α-Mg3Bi2(0001) surface, terminated by Mg over Bi, from the bulk band edges
functional: DFT-HSE06
valence band maximum below the vacuum level: 3.46 eV

AgScSe2(101) surface [I4_1/amd, #141]
functional: DFT-r2SCAN
valence band maximum below the vacuum level: 4.82 eV

Tl2Cu2Hf3Se8(20-1) surface [C2/m, #12], terminated by Tl over Se, from the bulk band edges
functional: r2SCAN+rVV10
valence band maximum below the vacuum level: 4.54 eV

Mg2SnSiN4 [Pc], (010) surface
functional: r2SCAN+rVV10
valence band maximum below the vacuum level: 4.61 eV